Formula  Space group  System  Theory  Result
Ta-Li-Zn compound TaLi5Zn4  P4/mmm, tetragonal  -  DFT-PBEsol  softest optical mode frequency at q = 0 (negative if unstable) 35.61 cm^-1
Zr2P2O  C2/m, monoclinic  -  DFT-r2SCAN  softest optical mode frequency at q = 0 (negative if unstable) 98.88 cm^-1
HfReSe2Te2  P-6m2, hexagonal  -  DFT (LDA)  softest optical mode frequency at q = 0 (negative if unstable) 24.18 cm^-1
sodium strontium iridium hydride NaSrIrH6  P3m1, trigonal  -  DFT-r2SCAN  softest optical mode frequency at q = 0 (negative if unstable) 90.01 cm^-1; mean electronic dielectric constant ε_∞ 3.798; static refractive index n(0) averaged over directions 1.949; Δn (n_e − n_o) -0.106
magnesium molybdenum nitride MgMoN2  P63/mmc, hexagonal  biaxially strained by +4.5% in the (10-10) plane  DFT-r2SCAN  softest optical mode frequency at q = 0 (negative if unstable) 96.52 cm^-1; mean electronic dielectric constant ε_∞ 11.45; static refractive index n(0) averaged over directions 3.384
Mo-Cr compound MoCr7  I4/mmm, tetragonal  biaxially strained by +1% in the (001) plane  DFT-PBEsol  softest optical mode frequency at q = 0 (negative if unstable) 167.3 cm^-1
TaWMo2N4  Amm2  -  DFT-PBEsol  softest optical mode frequency at q = 0 (negative if unstable) 119.4 cm^-1; electron-phonon mass enhancement parameter λ 1.033; mean free path of electrons at 300 K 3.095 nm
D019 MoIr3  -  biaxially strained by +1.2% in the (11-20) plane  DFT-PBEsol  softest optical mode frequency at q = 0 (negative if unstable) 101.8 cm^-1
Sc-Ti-V-Ni compound Sc4TiVNi6  C2/m, monoclinic  at 15 gigapascals  DFT-HSE06  softest optical mode frequency at q = 0 (negative if unstable) 51.24 cm^-1
InAl4N2As3  I-4m2  on the lattice of GaAl4N2As3  DFT-PBEsol  softest optical mode frequency at q = 0 (negative if unstable) 32.34 cm^-1
Pd-Fe compound Pd7Fe  Fm-3m, cubic  -  DFT-r2SCAN  softest optical mode frequency at q = 0 (negative if unstable) 59.39 cm^-1
Sr-Ir-Cd compound Sr2IrCd  Cm, monoclinic  biaxially strained by +0.75% in the (001) plane  DFT-r2SCAN  softest optical mode frequency at q = 0 (negative if unstable) 76.42 cm^-1
VPd2  Immm  -2.4% uniaxial strain along [001], other dimensions held  DFT-PBEsol  softest optical mode frequency at q = 0 (negative if unstable) 147.2 cm^-1
L12 ScRh3  -  -  DFT-HSE06  softest optical mode frequency at q = 0 (negative if unstable) 168.1 cm^-1
Y2CSe  P63/mmc, hexagonal  -  DFT-PBEsol  softest optical mode frequency at q = 0 (negative if unstable) 68.25 cm^-1
SiBr4  I-42m, tetragonal  -  HSE06+D3  softest optical mode frequency at q = 0 (negative if unstable) 28.83 cm^-1